SrNb$_{4}$O$_{11}$ (space group P6$_{3}$22, no. 182), p-type conduction
functional: HSE06 + SOC
maximum power factor divided by relaxation time at 300 K: 13 ×10¹⁰ W/(m K² s)
maximum power factor divided by relaxation time at 600 K: 24 ×10¹⁰ W/(m K² s)
maximum power factor divided by relaxation time at 900 K: 26 ×10¹⁰ W/(m K² s)

CdZn$_{3}$Se$_{2}$Te$_{2}$(010) surface (space group Cm, no. 8), 8.4 Å thick layer
functional: DFT (r2SCAN)
surface energy: 0.28 J/m²

ordered Ta$_{1.5}$Nb$_{1.5}$Pt (space group Pmm2, no. 25)
functional: hybrid DFT (HSE06)
bulk elastic modulus: 234 GPa

Ca3Ag4In (space group P4/mmm)
functional: DFT (r2SCAN)
interband ε$_{2}$ at 3 eV: 3.5
interband ε$_{2}$ at 5 eV: 3.8

PbPt4Rh3O8 (space group R-3m)
functional: phonons alone in r2SCAN, at 300 K
r2SCAN electron mean free path at 300 K: 4.7 nm

Ca$_{4}$PoTe$_{3}$ (space group Pm-3m, no. 221)
functional: DFT-LDA
orientationally averaged effective hole mass (harmonic average): 0.257 m₀
Voigt–Reuss–Hill shear modulus: 28.35 GPa
isotropic Young's modulus in the Voigt–Reuss–Hill (VRH) scheme: 69.81 GPa
highest Γ-point phonon frequency of the simulation cell: 183.5 1/cm
energy relative to the composition-weighted average of CaPo and CaTe in their Fm-3m forms: 4.563 meV per atom
Poisson's ratio (Voigt–Reuss–Hill average): 0.231

Nb2W3Mo4 (space group P-3m1)
functional: hybrid DFT (HSE06)
bulk elastic modulus: 280 GPa

cubic LaAlO$_{3}$ (space group Pm-3m, no. 221), electrons as charge carriers
functional: HSE06 + SOC
Seebeck coefficient S at T = 300 K and doping concentration 1e+18 cm⁻³: -453 μV/K
Seebeck coefficient S at T = 300 K and doping concentration 1e+19 cm⁻³: -259 μV/K
Seebeck coefficient S at T = 300 K and doping concentration 1e+20 cm⁻³: -96 μV/K
Seebeck coefficient S at T = 300 K and doping concentration 1e+21 cm⁻³: -23 μV/K

Sc$_{2}$PdGa$_{3}$ (space group Fmmm, no. 69)
functional: DFT (r2SCAN)
400–700 nm absorption cross section per volume of a sphere in water in the small-particle limit: 15 μm²/μm³
700–1350 nm absorption cross section per volume of a sphere in water in the small-particle limit: 5.5 μm²/μm³

Na$_{4}$LiPu$_{3}$O$_{12}$ (space group Im-3m, no. 229)
functional: DFT (r2SCAN)
valence band effective density of states N$_{v}$ at 300 K: 2e+20 per cm³
separation of the two highest valence bands in the VBM spin channel: 0.00 eV
magnitude of the VBM offset between spin channels: 1.08 eV

Bi$_{2}$OF$_{4}$ (space group Cmcm, no. 63)
functional: DFT (r2SCAN)
bulk elastic modulus: 95 GPa

BiIn$_{2}$AlS$_{6}$ (space group C2/c, no. 15)
functional: r2SCAN+rVV10
valence-band separation E$_{v1}$ − E$_{v2}$: 0.00 eV

TeO$_{2}$ (space group C2, no. 5), (100) biaxial strain, ε = +1.5%
functional: HSE06+BSE
589 nm refractive index with excitonic contributions included: 2.397
experimental value: unstrained TeO2 (P41212): refractive index 2.26 (at 633 nm)

ZrTaAlC (space group P6$_{3}$mc, no. 186)
functional: DFT (r2SCAN)
mean atomic volume: 15.6 Å³/atom

Sc$_{3}$Rh$_{2}$ (space group P4/mmm, no. 123)
functional: DFT (r2SCAN)
mean atomic volume: 18.2 Å³/atom

ordered Sr₀.₅Ca₀.₅InBr₃ (space group R3)
functional: r2SCAN+rVV10
electron effective mass m$_{n}$* (density of states): 3.0 m₀
effective density of states for electrons at T = 300 K: 1.3e+20 per cm³
energy separation to the next conduction band: 0.04 eV
m$_{h}$: 4.3 m₀
m$_{h}$* (DOS): 5.8 m₀
valence band effective density of states N$_{v}$ at 300 K: 3.5e+20 per cm³

TaFeAs (space group Pnma), (100) surface, ending in Ta over Ta and, on the other side, ending in Fe over As
functional: DFT (r2SCAN)
average surface energy of the two slab faces: 1.88 J/m²
average of the principal surface stresses (mean of both faces, tension positive): 0.4 N/m

Cu$_{8}$MnAl$_{7}$O$_{16}$ (space group C2/m, no. 12)
functional: B3LYP
mean atomic volume: 10.4 Å³/atom

Mg$_{3}$Si$_{6}$P$_{8}$ (space group P4$_{3}$32, no. 212), Se$_{P}$ defect, at (0.11, 0.14, 0.38), Wyckoff 24e, for the growth condition that minimizes the defect's E$_{f}$
functional: r2SCAN with HSE06 band edges
charge-state +1 formation energy (E$_{F}$ at the VB maximum): -0.41 eV
charge-state 0 formation energy (E$_{F}$ at the VB maximum): 1.85 eV
charge-state -1 formation energy (E$_{F}$ at the VB maximum): 3.78 eV

La$_{3}$S$_{4}$Br (space group Pnma, no. 62)
functional: r2SCAN+rVV10
energy liberated by reaction with solid Al: 0.00 eV per Al atom
weight gain in the first step of aluminum uptake: 0.0 %

AgRhS2 (space group R-3m)
functional: DFT (r2SCAN)
E$_{form}$: -0.47 eV atom⁻¹

Sc$_{5}$Pd$_{6}$Ag (space group Immm, no. 71)
functional: DFT (r2SCAN)
3d-projected local density of states at the Fermi level per eV per scandium atom: 0.78
4d-projected local density of states at the Fermi level per eV per palladium atom: 0.18
4d-projected local density of states at the Fermi level per eV per silver atom: 0.060

CuSe$_{3}$Br (space group Pmna, no. 53)
functional: vdW-DF2
C33: 39.1 GPa
C44: 10.2 GPa
C66: 4.3 GPa

Ba$_{3}$ScBi$_{3}$ (space group P2$_{1}$/c, no. 14)
functional: r2SCAN+rVV10
mean atomic volume: 42.3 Å³/atom